{"formula": "RbAgAl2Cl8", "sg": "P-3", "xc": "r2SCAN+rVV10", "principal component of the electric field gradient at the rubidium site [×10²¹ V/m²]": 0.37, "EFG asymmetry parameter η at the Rb site": 0.00, "unsigned quadrupole coupling constant (QCC) of Rb [MHz]": 1.20, "highest nuclear quadrupole resonance frequency of rubidium [MHz]": 0.600, "principal component of the electric field gradient at the silver site [×10²¹ V/m²]": -1.13, "EFG asymmetry parameter η at the Ag site": 0.00}
{"formula": "Zr5Ru4In", "sg": "P4/mmm", "xc": "r²SCAN", "principal component of the electric field gradient at the indium site [×10²¹ V/m²]": -4.69, "EFG asymmetry parameter η at the In site": 0.00, "unsigned quadrupole coupling constant (QCC) of In [MHz]": 87.6, "highest nuclear quadrupole resonance frequency of indium [MHz]": 14.6}
{"formula": "potassium beryllium vanadium selenide (K2BeVSe4)", "sg": "#70", "xc": "r2SCAN+rVV10", "principal component of the electric field gradient at the potassium site [×10²¹ V/m²]": 0.78, "EFG asymmetry parameter η at the K site": 0.03, "unsigned quadrupole coupling constant (QCC) of K [MHz]": 1.14, "highest nuclear quadrupole resonance frequency of potassium [MHz]": 0.568, "principal component of the electric field gradient at the beryllium site [×10²¹ V/m²]": -0.04, "principal component of the electric field gradient at the vanadium site [×10²¹ V/m²]": -3.52}
{"formula": "platinum tin telluride (Pt6SnTe2)", "sg": "#107", "xc": "r²SCAN", "principal component of the electric field gradient at the tin site [×10²¹ V/m²]": -1.37, "EFG asymmetry parameter η at the Sn site": 0.00}